DFT results

Cu$_2$CdGeS$_2$Se$_2$ in Fmm2, No. 42 / r2SCAN+rVV10 (remark: doubtful: it includes the strain energy of another functional's geometry) / E$_f$: -0.47 eV atom⁻¹